| Compound | Symmetry | Functional | Remark | Result |
|---|---|---|---|---|
| TaZn12 intermetallic | I4/mmm, tetragonal | r²SCAN | - | modulus of rigidity 63.0 GPa; Young's modulus 160 GPa; ν 0.27; theoretical density 8.72 g/cm³; K 115 GPa; universal anisotropy index (5G_V/G_R + K_V/K_R − 6) 0.23 |
| LaRu2Ga2 intermetallic | I4/mmm, tetragonal | r²SCAN | - | C_abs/V of a small sphere in water (400–700 nm) 16 μm²/μm³; C_abs/V of a small sphere in water (700–1350 nm) 5.9 μm²/μm³ |
| FePd6Ag3 | P21/m | r²SCAN | - | principal EFG component V_zz at the Fe site -1.26 ×10²¹ V/m²; electric field gradient asymmetry η at the iron nucleus 0.41 |
| TiSi2N4 | P-3m1 | HSE06 | - | calculated E_gap 1.65 eV |
| InMoO4 (indium molybdenum oxide) | P21/c, monoclinic | r²SCAN+U | - | nearest-neighbour bond length d(Mo–O) 1.84 Å; nearest-neighbour bond length d(In–O) 2.10 Å |
| YMgCu2Si2 (yttrium magnesium copper silicide) | P-3m1, trigonal | r²SCAN | - | C_abs/V of a small sphere in water (400–700 nm) 14 μm²/μm³; C_abs/V of a small sphere in water (700–1350 nm) 8.3 μm²/μm³ |
| CaLa2Co2 | Cmmm | r²SCAN + spin-orbit coupling | - | Ca orbital moment for magnetization along the a axis 0.000 μ_B; Co orbital moment for magnetization along the a axis 0.062 μ_B; local orbital moment on Ca for spin quantisation along the c axis 0.002 μ_B; local orbital moment on Co for spin quantisation along the c axis 0.061 μ_B |
| copper tungsten sulfide | P-42m, tetragonal | r²SCAN and r²SCAN+rVV10 | signs depend on the cell's orientation | linear electrooptic coefficient r41 (ionic term) 0.02 pm/V; linear electrooptic coefficient r63 (ionic term) 0.21 pm/V |